Simulation summary

| compound | space group | functional | in-plane averaged m_h* at the HSE06 level [m₀] |
|---|---|---|---|
| orthorhombic TlF | Cmcm | HSE06 | 0.74 |